First-principles data

TiFePt3Ni3 intermetallic [P-4m2] by EAM (force field) → unit cell volume (Z = 1) 103.5 Å³
Ru4NiAu intermetallic [P4/mmm] by DFT-LDA → unit cell volume (Z = 1) 79.95 Å³
barium strontium aluminum fluoride BaSrAl2F10 [C2] by GGA-PBEsol → unit cell volume 435.3 Å³, number of atoms in the cell 28, volume per atom 15.55 Å³
Mn2Fe3 intermetallic [Immm] by MEAM (force field) → unit cell volume 120.4 Å³, number of formula units Z 2
GaN [P42/mnm] by HSE → unit cell volume 95.18 Å³, number of formula units Z 4
In5AlN3P3 [P3m1] by DFT-LDA → unit cell volume (Z = 1) 226.4 Å³
C3H20N4Te10 [Fmm2] by rVV10 → unit cell volume 2779 Å³, number of formula units Z 4
PbSn2O3 [P4/nmm] by rev-vdW-DF2 → unit cell volume (Z = 2) 226.2 Å³
NdPaO4 [P4/mmm] by r²SCAN → unit cell volume (6 atoms) 81.84 Å³
B2 ScZn [Pm-3m] by r²SCAN → unit cell volume (Z = 1) 36.97 Å³
LiBPbO4 [I-4] by PET-OMat-S (machine-learned potential) → unit cell volume (Z = 2) 170.4 Å³
Sn5Si2Ge [I-42m] by GGA-PBEsol → unit cell volume 466.9 Å³, number of formula units Z 2
IrAl5 intermetallic [I4/mcm] by r²SCAN → unit cell volume 398.4 Å³, number of atoms in the cell 24
cadmium zinc sulfide CdZnS2 [P3m1] by PET-OMAD-S+D3(BJ) (machine-learned potential) → unit cell volume 255.2 Å³, number of formula units Z 3
gallium sulfide GaS [P63mc] by MACE-MPA-0+D3(BJ) (machine-learned potential) → unit cell volume (Z = 8) 353.2 Å³
Ba2Au(PO4)2 [C2/m] by r²SCAN → unit cell volume (26 atoms) 435.2 Å³